Computed values

r2SCAN gives PdPtCuGe (space group F-43m) an imaginary part of the interband dielectric function at 3 eV of 7.4 and an imaginary part of the interband dielectric function at 5 eV of 6.2.
r2SCAN+D3(BJ) predicts that Al3GaTeSeS2 (space group Cm, monoclinic) has a volume of 24.6 Å³/atom.
r2SCAN gives Rb2IrCl2F4 (space group C2/m, monoclinic) a mean Rb Bader volume of 26.3 Å3, a mean Ir Bader volume of 12.8 Å3, a mean Cl Bader volume of 29.6 Å3 and a mean F Bader volume of 16.0 Å3.
r2SCAN predicts that Ca5CuAg4 (space group P4/mmm, tetragonal) has an imaginary part of the interband dielectric function at 3 eV of 4.5 and an imaginary part of the interband dielectric function at 5 eV of 2.7.
PET-MAD-S 1.6+D3(BJ) (machine-learned potential) predicts that KO (space group Cmce, orthorhombic) (-1.5% axial strain in the [100] direction) has an elastic strain energy of 0.725 meV atom⁻¹ and a uniaxial stress (tension positive) of -0.840 GPa.
r2SCAN+U gives MnIn2CrO6 (space group P1, triclinic) a n(Cr 3d) per atom summed over filled states of 4.1, a Cr 3d-band center vs. VBM (occupied states) of -2.29 eV, a n(O 2p) per atom summed over filled states of 5.0 and an O 2p-band center vs. VBM (occupied states) of -3.36 eV.
HSE06 predicts that the (10-10) face of Al5C3N (space group P6_3/mmc, hexagonal) (top layer Al3C2, then Al4C2N2, from the bulk band edges) has a surface electron affinity of 2.80 eV.
r2SCAN gives La3PdAg (space group P-1, triclinic) a La 5d contribution to N(E_F) in states per eV per La atom of 1.04, a La 4f contribution to N(E_F) in states per eV per La atom of 0.10, a Pd 4d contribution to N(E_F) in states per eV per Pd atom of 0.12 and an Ag 4d contribution to N(E_F) in states per eV per Ag atom of 0.059.
r2SCAN gives BaCaTi2N4 (space group P4mm) a density of states effective mass for electrons of 1.1 m₀, a N_c at 300 K of 2.8e+19 per cm³, a ΔE to next CB of 1.27 eV, an effective mass of holes of 1.0 m₀, a density of states effective mass of holes of 3.4 m₀ and a N_V (300 K) of 1.6e+20 per cm³.
r2SCAN predicts that Mn2CoAl (space group F-43m, cubic) has a vibrational free energy F_vib at T = 50 K of 44 meV atom⁻¹, a vibrational free energy F_vib at T = 100 K of 43 meV atom⁻¹, a vibrational free energy F_vib at T = 200 K of 32 meV atom⁻¹, a vibrational free energy F_vib at T = 298 K of 11 meV atom⁻¹, a vibrational free energy F_vib at T = 600 K of -94 meV atom⁻¹ and a vibrational free energy F_vib at T = 1000 K of -291 meV atom⁻¹.
r2SCAN gives Ba3SrAu8Al4Sn4 (space group I4mm, tetragonal) a heat of formation of -0.66 eV atom⁻¹.
HSE06 predicts that SrPdBr6 (space group R-3, rhombohedral) (+1% axial strain in the [1-100] direction) has a computed energy gap of 1.86 eV.
r2SCAN with HSE06 band edges gives crystalline V3Cu on amorphous HfO2 with 4.5 O/nm² between them (remark: a learned potential made the glass; doubtful) a hole injection barrier of 3.84 eV.
r2SCAN gives Ta2Ir2In (space group P4/mbm, tetragonal) an imaginary part of the interband dielectric function at 3 eV of 19 and an imaginary part of the interband dielectric function at 5 eV of 14.
r2SCAN+rVV10 predicts that the Mössbauer hyperfine parameters of 121Sb in Sn2SbSe3 (space group Immm, orthorhombic) has a Sb isomer shift relative to InSb of -6.12 mm/s, an e²qQ for Sb of 9.19 mm/s, a principal component of the electric field gradient at the antimony site of -21.0 ×10²¹ V/m² and a η of the EFG at Sb of 0.77.
HSE06 gives oxygen substituting for phosphorus in AlSiP3 (space group Pnma, orthorhombic) (direct coordinates 0.11 0.25 0.09, Wyckoff symbol 4c) a transition level ε(+/0) measured from the VBM of 0.86 eV and a transition level ε(+/0) measured down from the CBM of 0.01 eV.
r2SCAN+U+rVV10 shifted to the HSE06 gap predicts that CsPbFe2Br8 (space group Cm, monoclinic) has a principal index of refraction at λ = 589 nm with vibration direction 23° from c of 1.93, a refractive index at 589 nm for light polarized at 16° to b of 2.03 and an index of refraction at 589 nm along a principal axis tilted 35° from a of 2.07.
r2SCAN+rVV10 gives C24H30S2Se4 (space group P-1, triclinic) a valence-band separation E_v1 − E_v2 of 1.16 eV.
r2SCAN gives La2Ru3Ga5 (space group Ibam, orthorhombic) a saturation magnetic polarisation J_s of 0.032 T and a Fermi-level spin polarization of -14 %.
r2SCAN gives Ba2Cu3Al5 (space group Ibam) a first-neighbor distance r(Cu–Al) of 2.52 Å and a first-neighbor distance r(Ba–Cu) of 3.40 Å.
r2SCAN predicts that BaCaCu2Si2 (space group P-3m1, trigonal) has a CIE 1976 lightness of 80, an a* of -2, a colour coordinate b* of 8 and a C* (CIELAB color) of 8.
r2SCAN predicts that NbNi6Al (space group P4/mmm, tetragonal) has a magnitude of e²qQ/h at the Al site of 0.188 MHz and a position of the highest-frequency peak in the aluminum NQR spectrum of 0.057 MHz.
r2SCAN gives Fe9Co7 (space group Pm-3m, cubic) a heat of formation of -0.21 eV atom⁻¹.
r2SCAN+rVV10 predicts that Rb2AgVSe4 (space group Fddd, orthorhombic) has a CBM effective mass of 4.60 m₀.
r2SCAN predicts that Sm3WO6(BO3) (space group P63) has a powder SHG coefficient of 0.53 pm/V, a largest nonlinear optical coefficient d with fundamental and second harmonic polarised in the same direction of 1.26 pm/V and a Miller δ of 0.017 pm/V.
r2SCAN+rVV10 predicts that the (102) face of chalcopyrite CdGeAs2 has a surface energy of 0.72 J m-2.
r2SCAN gives Hf2Ni2Cu3 (space group C2/m) an imaginary part of the interband dielectric function at 0.5 eV of 84, an imaginary part of the interband dielectric function at 0.75 eV of 56, an imaginary part of the interband dielectric function at 1 eV of 40, an imaginary part of the interband dielectric function at 1.25 eV of 33, an imaginary part of the interband dielectric function at 1.5 eV of 25 and an imaginary part of the interband dielectric function at 2 eV of 18.
r2SCAN+rVV10 predicts that Y5GeBi4 (space group I4/m, tetragonal) has a spectral position of the reflectivity minimum of 520 nm and a dip reflectivity R_dip of 33 %.
r2SCAN+rVV10 gives Os(0001) on CaF2(111) (fluorite structure) (remark: this method failed a lab check: a work of adhesion's change between two substrates) an ideal work of separation (W_sep) of 0.57 J m-2, an interfacial work of adhesion (bounded above by 2γ of the metal) of 0.57 J m-2 and an angle of contact of 148 deg.
r2SCAN+U gives Ag2MnTeO6 (space group P-31c, trigonal) a ρ of 6.45 g/cm3 and an energy relative to competing phases of -37 meV atom⁻¹.
r2SCAN+rVV10 shifted to the HSE06 gap predicts that C21H19N3O4 (space group P1) has a threshold energy for direct absorption of 1 per micrometer of 4.03 eV, a computed optical absorption onset relative to E_g of 0.02 eV, a threshold energy for direct absorption of 10 per micrometer of 4.06 eV, a direct optical absorption coefficient α at λ = 589 nm of 0.00 per μm and an ideal solar cell efficiency η (thickness L = 0.5 μm, direct absorption) of 0.0 %.
r2SCAN gives Hf3ZrO8 (space group P1) (remark: signs depend on the cell's orientation) a piezoelectric strain tensor component d31 of 0.0 pC/N, a piezoelectric strain tensor component d32 of -0.1 pC/N, a piezoelectric strain tensor component d33 of -0.1 pC/N, a piezoelectric strain tensor component d34 of -3.2 pC/N, a piezoelectric strain tensor component d35 of 0.1 pC/N and a piezoelectric strain tensor component d36 of 0.2 pC/N.